{"formula": "NiRuP4", "sg": "#10", "xc": "r2SCAN", "ε_2^inter(3 eV)": 21, "ε_2^inter(5 eV)": 13}
{"formula": "LaZrAl4", "sg": "#216", "xc": "r2SCAN", "ε_2^inter(3 eV)": 19, "ε_2^inter(5 eV)": 9.4}